Simulation summary

At the r²SCAN level, Ga₃YSi in No. 12 shows an E_hull of 121 meV per atom, a cohesive energy E_c of 3.81 eV atom⁻¹, a DOS at the Fermi level of 0.30 per eV per atom, a bare electronic specific heat coefficient γ of 3.60 mJ/(mol K²) and a volumetric mass density of 5.58 g cm⁻³. At the r²SCAN level, GaNiZr in No. 189 shows an E_hull of 0.0 meV per atom, a cohesive energy E_c of 5.09 eV atom⁻¹, a DOS at the Fermi level of 0.29 per eV per atom, a bare electronic specific heat coefficient γ of 2.04 mJ/(mol K²) and a volumetric mass density of 7.82 g cm⁻³.